{"formula": "trigonal BSF", "sg": "No. 156", "xc": "PET-MAD-S 1.6+D3(BJ) (machine-learned potential)", "unit cell volume [Å³]": 41.11, "number of atoms in the cell": 3}
{"formula": "TiMo2Sb", "sg": "Ama2", "xc": "PET-OMat-S (machine-learned potential)", "unit cell volume (Z = 4) [Å³]": 268.3}
{"formula": "tetragonal CrFeLa2SrO7", "sg": "No. 102", "xc": "r2SCAN+U", "unit cell volume (48 atoms) [Å³]": 622.6}
{"formula": "orthorhombic SnSrO3", "sg": "No. 63", "xc": "PBEsol", "unit cell volume [Å³]": 263.2, "number of atoms in the cell": 20}
{"formula": "cubic HfZrBa2O6", "sg": "No. 225", "xc": "optB88-vdW", "unit cell volume [Å³]": 594.3, "number of formula units Z": 4}
{"formula": "monoclinic WSnPtS6", "sg": "No. 5", "xc": "r2SCAN+rVV10", "unit cell volume [Å³]": 382.9, "number of atoms in the cell": 18, "volume per atom [Å³]": 21.27}
{"formula": "tetragonal AlInHgTe4", "sg": "No. 82", "xc": "PBEsol", "unit cell volume [Å³]": 466.7, "number of atoms in the cell": 14}
{"formula": "Cs3IO(IO3)2", "sg": "P1", "xc": "r2SCAN+rVV10", "unit cell volume (Z = 1) [Å³]": 292.8}